Calculated properties

Formula; Space group; Functional; Result
La2 O6 Pd1 Si1; P2/m, #10; r2SCAN; heat of formation -2.89 eV/atom
KUSe4; C2/m; r2SCAN+rVV10; "site magnetic moment (max.) 1.31 μB; saturation magnetization 0.00 T; energy of the lowest non-ferromagnetic order relative to the ferromagnetic state -10 meV per magnetic atom"
orthorhombic Y₃Ge₅ (001) on top of cubic YPd₃ (100); -; r2SCAN+rVV10; "W_sep 3.94 J/m^2; shortest interatomic distance across the interface 2.43 Å; ΔΦ (Y₃Ge₅ relative to YPd₃) -0.37 eV"
K5AgO2Te; P4/mmm; r2SCAN; r2SCAN E_g w/o SOC 1.76 eV